OsC2 [Pmmn, No. 59] | PET-OMat-S (machine-learned potential) | volume of the conventional unit cell (6 atoms): 72.79 Å³
Cu7Cs8Cl16 [Immm, No. 71] | r2SCAN | cell volume V: 2117 Å³ | number of atoms in the cell: 62
Nb3HfP2 [I4mm, No. 107] | PBEsol | unit cell volume (12 atoms): 192.7 Å³
Cr6DyGe6 [P6/mmm, No. 191] | PBE | cell volume (Z = 1): 187.7 Å³
SnTiSe4 [Cmmm, No. 65] | LDA | unit cell volume (12 atoms): 292.1 Å³
InKS2 [R-3m, No. 166] | PET-MAD-S 1.6 (machine-learned potential) | cell volume (hexagonal axes, Z = 3): 287.4 Å³
Sc4CaO6 [C2/m, No. 12] | r2SCAN | volume of the conventional unit cell: 265.3 Å³ | number of formula units Z: 2
CdBe2ZnS4 [P3m1] | PBEsol | unit cell volume: 142.8 Å³ | number of formula units Z: 1 | volume per atom: 17.85 Å³
SnFeSe2O6 [P1, No. 1] | r2SCAN+U+rVV10 | conventional cell volume (80 atoms): 1118 Å³
Nb2VCN2 [P-3m1, No. 164] | MACE-MPA-0 (machine-learned potential) | unit cell volume (6 atoms): 61.92 Å³
CrFeBa2O5 [Ima2, No. 46] | r2SCAN+U | unit-cell volume: 1124 Å³ | number of formula units Z: 8
ordered ZnTe0.5Se0.5 [P-4m2, No. 115] | LDA | cell volume (4 atoms): 97.26 Å³
AuScBrI3 [P1] | PET-OMat-S+D3(BJ) (machine-learned potential) | unit cell volume (6 atoms): 224.9 Å³ | volume per atom: 37.48 Å³
Pd4CdNd8Ba3O20 [I4, No. 79] | r2SCAN | cell volume V: 1080 Å³ | number of atoms in the cell: 72
HgCdSTe [Cm, No. 8] | PET-OMat-S (machine-learned potential) | unit cell volume: 501.0 Å³ | number of formula units Z: 4
TiZrBa2O6 [Pmm2, No. 25] | MACE-MPA-0+D3(BJ) (machine-learned potential) | cell volume (10 atoms): 142.1 Å³